Crystal & Theory & Result \\
\hline
film of B1 ErAs(100) on 1:2 ordered perovskite Ba$_{3}$MgNb$_{2}$O$_{9}$(01$\bar{1}$1) & r2SCAN+rVV10 & shortest nearest-neighbor distance across the interface 2.38 Å; interfacial dipole 0.75 eV \\
film of trigonal Ta$_{2}$C(0001) on rhombohedral InSe(0001) & r2SCAN+rVV10 & shortest nearest-neighbor distance across the interface 2.52 Å; interfacial dipole -0.0626 eV \\
film of tetragonal Ta$_{5}$Si$_{3}$(110) on quartz-type AlAsO$_{4}$(01$\bar{1}$2) & r2SCAN+rVV10 & shortest nearest-neighbor distance across the interface 2.04 Å; interfacial dipole -0.414 eV \\
film of A15 W(100) on cubic PbSe(100) & r2SCAN+rVV10 & shortest nearest-neighbor distance across the interface 2.51 Å \\
I4/mcm Zr2Ni(110) on Fd-3m Si(100) & r2SCAN+rVV10 & shortest nearest-neighbor distance across the interface 2.20 Å; interfacial dipole -0.95 eV \\
film of monoclinic NbAs$_{2}$(001) on hexagonal GaN(10$\bar{1}$0) & r2SCAN+rVV10 & shortest nearest-neighbor distance across the interface 2.09 Å; interfacial dipole -0.511 eV \\
film of monoclinic TaSb$_{2}$(001) on monoclinic As$_{2}$Se$_{3}$(010) & r2SCAN+rVV10 & shortest nearest-neighbor distance across the interface 2.47 Å; interfacial dipole -1.07 eV \\
C2/m Nb2Se(100) on F-43m CuI(110) & r2SCAN+rVV10 & shortest nearest-neighbor distance across the interface 2.60 Å; interfacial dipole -0.65 eV \\
Cmcm Sr2Ta2O7(010) on Fdd2 Au2O3(110) & r2SCAN+rVV10 & shortest nearest-neighbor distance across the interface 2.04 Å \\
Fm-3m Mg2Si(111) on Fd-3m C(111), fit 2 & r2SCAN+rVV10 & shortest nearest-neighbor distance across the interface 2.06 Å \\
film of cubic MgAu(100) on polar orthorhombic ZrO$_{2}$(100) & r2SCAN+rVV10 & shortest nearest-neighbor distance across the interface 1.99 Å; interfacial dipole -0.22 eV \\
film of rhombohedral Ni$_{3}$C(01$\bar{1}$2) on tetragonal SrWO$_{4}$(101) & r2SCAN+rVV10 & shortest nearest-neighbor distance across the interface 1.91 Å; interfacial dipole 2.43 eV \\
film of cubic TmAu(110) on zircon-type CaCrO$_{4}$(101) & r2SCAN+rVV10 & shortest nearest-neighbor distance across the interface 2.11 Å; interfacial dipole -2.79 eV \\
film of body-centered cubic Nb(100) on tetragonal MgF$_{2}$(100), lattice match 3 & r2SCAN+rVV10 & shortest nearest-neighbor distance across the interface 2.28 Å; interfacial dipole -0.274 eV \\
film of hexagonal MoP(10$\bar{1}$1) on cubic HfO$_{2}$(111) & r2SCAN+rVV10 & shortest nearest-neighbor distance across the interface 2.10 Å; interfacial dipole 0.333 eV \\
film of monoclinic NbAs$_{2}$(001) on cubic SiGe(110) & r2SCAN+rVV10 & shortest nearest-neighbor distance across the interface 2.53 Å; interfacial dipole -1.01 eV \\